DFT results

Sb2S3 in C2/m, Sn on Sb's site, site 4i at 0.25 0 0.68
functional: DD-RSH-CAM
remark: further charges may be stable
(+/-) transition level above the valence band: 0.55 eV
(+/-) transition level below the conduction band: 1.29 eV

Bi2(SeO3)3 in No. 14, interstitial hydrogen
functional: r2SCAN with HSE06 band edges
zero-phonon line for hole capture in charge state -1: 2.57 eV
reorganisation energy λ for hole capture by a centre of charge -1: 1.13 eV
average phonon energy for hole capture in charge state -1: 90 meV
classical barrier for nonradiative hole capture in charge state -1: 0.46 eV
PL band maximum ħω_max for radiative capture of a VBM hole in charge state -1: 1.44 eV
photoluminescence linewidth at 300 K for recombination of a valence-band hole with the defect in charge state -1: 0.77 eV